First-principles data

We ran rVV10 on ThHf2O3I6 (space group Cm) and found that its average volume per atom is 26.2 Å3/atom.
We ran r²SCAN on Ga5Ni2Y (space group Immm) and found that its average volume per atom is 16.0 Å3/atom.